DFT results

Cu(100) (Fm-3m) deposited on InVO₄(011) (Cmcm) was studied in r2SCAN+rVV10 (remark: this method failed a lab check: work of separation), where its work of separation equals 1.31 J/m².